DFT results

[DFT-r2SCAN] (110)-oriented InRu₅Hf₄ surface (space group P4/mmm), slab: large: adsorption energy of H2O by r2SCAN = -0.85 eV, adsorption energy of NH3 by r2SCAN = -1.11 eV, adsorption energy of H2O less that of NH3 by r2SCAN = 0.262 eV
[DFT-r2SCAN] (010)-oriented FeOF surface (space group Pbam): adsorption energy of H2O by r2SCAN = -0.90 eV
[DFT-r2SCAN] (0001)-oriented Cu₁₇Y₂ surface (space group R-3m), slab: large: adsorption energy of H2O by r2SCAN = -0.98 eV, adsorption energy of NH3 by r2SCAN = -1.16 eV, adsorption energy of H2O less that of NH3 by r2SCAN = 0.178 eV